{"compound": "Bi2Te", "space_group": "P-3m1", "method": "HSE06, intrinsic part, bands filled at 300 K", "spin Hall conductivity in HSE06 [ħ/e S/cm]": 597, "spin Hall conductivity in HSE06 with the spin along its own flow [ħ/e S/cm]": 130}
{"compound": "orthorhombic Au3Pd5", "space_group": "Cmmm", "method": "HSE06, intrinsic part, bands filled at 300 K", "spin Hall conductivity in HSE06 [ħ/e S/cm]": 595, "spin Hall conductivity in HSE06 with the spin along its own flow [ħ/e S/cm]": 146}